Zr2N [R-3m] was studied in r2SCAN, where its σ_abs/V for a small spherical nanoparticle in water at λ = 400–700 nm equals 17 μm²/μm³ and its σ_abs/V for a small spherical nanoparticle in water at λ = 700–1350 nm equals 6.1 μm²/μm³.
Within r2SCAN, Y3Cu4Ge2 [P-62m] is found to have a DOS at the Fermi level of 0.47 per eV per atom.
Within r2SCAN, Ti3PdC [Cmcm] is found to have an imaginary dielectric function ε2 (interband only) at 3 eV of 12 and an imaginary dielectric function ε2 (interband only) at 5 eV of 9.3.
Mg on Nd's site in NdCuS2 [P21/c] was studied in HSE06 (remark: 4f levels left out), where its ε(+1/-1) − Ev equals 0.19 eV and its Ec − ε(+1/-1) equals 1.87 eV.